Calculated properties

Ti3RuRh2 intermetallic in P4/mmm
functional: r²SCAN
ρλ figure of merit along the worst transport axis: 17.2 ×10⁻¹⁶ Ω m²

SbSe4Zr in C2/m
functional: r2SCAN+rVV10
ρλ figure of merit along the worst transport axis: 149 ×10⁻¹⁶ Ω m²

Nb2Ni2Ir intermetallic in P4/mbm
functional: r²SCAN
ρλ figure of merit along the worst transport axis: 25.0 ×10⁻¹⁶ Ω m²

Sc2Pt2GaGe3 (scandium platinum gallium germanide) in Cm
functional: r²SCAN
ρλ figure of merit along the worst transport axis: 48.9 ×10⁻¹⁶ Ω m²

CrNi2Si3 (chromium nickel silicide) in Pmc2_1
functional: r²SCAN
ρλ figure of merit along the worst transport axis: 72.4 ×10⁻¹⁶ Ω m²

Nb4VSn2 in R-3m
functional: r²SCAN
ρλ figure of merit along the worst transport axis: 31.4 ×10⁻¹⁶ Ω m²
current spin polarisation P: 36 %

Ti5NbRh6 intermetallic in Immm
functional: r²SCAN
ρλ figure of merit along the worst transport axis: 25.1 ×10⁻¹⁶ Ω m²

LaSc5Ag4 intermetallic in P4/mmm
functional: r²SCAN
ρλ figure of merit along the worst transport axis: 26.9 ×10⁻¹⁶ Ω m²

Sc7Zr in Pmm2
functional: r²SCAN
ρλ figure of merit along the worst transport axis: 31.6 ×10⁻¹⁶ Ω m²
current spin polarisation P: 36 %

Fe3Co2Ni3 in Immm
functional: r²SCAN
ρλ figure of merit along the worst transport axis: 8.88 ×10⁻¹⁶ Ω m²
current spin polarisation P: 64 %

Sc4Ta2Ge3C3 in C2/c
functional: r²SCAN
ρλ figure of merit along the worst transport axis: 62.7 ×10⁻¹⁶ Ω m²

Ba2Ir2In intermetallic in C2/c
functional: r²SCAN
ρλ figure of merit along the worst transport axis: 48.7 ×10⁻¹⁶ Ω m²

TiTaAlC (titanium tantalum aluminum carbide) in P6_3mc
functional: r²SCAN
ρλ figure of merit along the worst transport axis: 18.6 ×10⁻¹⁶ Ω m²

MnCu3Au3 in P63/m
functional: r²SCAN
ρλ figure of merit along the worst transport axis: 16.1 ×10⁻¹⁶ Ω m²

Ca8AgN4 (calcium silver nitride) in I4/m
functional: r²SCAN
ρλ figure of merit along the worst transport axis: 347 ×10⁻¹⁶ Ω m²
current spin polarisation P: 14 %

Zr3Cu4Zn4 intermetallic in C2/m
functional: r²SCAN
ρλ figure of merit along the worst transport axis: 22.9 ×10⁻¹⁶ Ω m²

MnAu6Ga2 intermetallic in C2/c
functional: r²SCAN
ρλ figure of merit along the worst transport axis: 20.8 ×10⁻¹⁶ Ω m²
current spin polarisation P: 26 %

CuCoMnTe3 (copper cobalt manganese telluride) in P2_1/m
functional: r2SCAN+rVV10
ρλ figure of merit along the worst transport axis: 185 ×10⁻¹⁶ Ω m²
current spin polarisation P: 3 %

Ba4SrIr in C2/c
functional: r²SCAN
ρλ figure of merit along the worst transport axis: 74.9 ×10⁻¹⁶ Ω m²
current spin polarisation P: 8 %

AlGa2Hf3NiRh2 in Amm2
functional: r²SCAN
ρλ figure of merit along the worst transport axis: 43.1 ×10⁻¹⁶ Ω m²

BiInSn2Te4 (bismuth indium tin telluride) in I-4m2
functional: r2SCAN+rVV10
ρλ figure of merit along the worst transport axis: 57.1 ×10⁻¹⁶ Ω m²

V3MnGa in C2/m
functional: r²SCAN
ρλ figure of merit along the worst transport axis: 113 ×10⁻¹⁶ Ω m²

SrCaSn6 in P4/mmm
functional: r²SCAN
ρλ figure of merit along the worst transport axis: 23.6 ×10⁻¹⁶ Ω m²

Er2Ni2Sn intermetallic in P4/mbm
functional: r²SCAN
ρλ figure of merit along the worst transport axis: 19.8 ×10⁻¹⁶ Ω m²

Pd14AuIn intermetallic in Amm2
functional: r²SCAN
ρλ figure of merit along the worst transport axis: 15.8 ×10⁻¹⁶ Ω m²
current spin polarisation P: 16 %

CLa4Sb2 in I4/mmm
functional: r2SCAN+rVV10
ρλ figure of merit along the worst transport axis: 24.1 ×10⁻¹⁶ Ω m²

VIr2Pt intermetallic in Ama2
functional: r²SCAN
ρλ figure of merit along the worst transport axis: 16.7 ×10⁻¹⁶ Ω m²

Y2FeGa8 intermetallic in P4/mmm
functional: r²SCAN
ρλ figure of merit along the worst transport axis: 23.1 ×10⁻¹⁶ Ω m²

Zr3Pt4Si4 (zirconium platinum silicide) in Immm
functional: r²SCAN
ρλ figure of merit along the worst transport axis: 87.3 ×10⁻¹⁶ Ω m²

Sc2GaSn intermetallic in P2_1/m
functional: r²SCAN
ρλ figure of merit along the worst transport axis: 37.3 ×10⁻¹⁶ Ω m²

YZr intermetallic in Cmcm
functional: r²SCAN
ρλ figure of merit along the worst transport axis: 20.5 ×10⁻¹⁶ Ω m²

Sc2Ni6B (scandium nickel boride) in R-3m
functional: r²SCAN
ρλ figure of merit along the worst transport axis: 24.4 ×10⁻¹⁶ Ω m²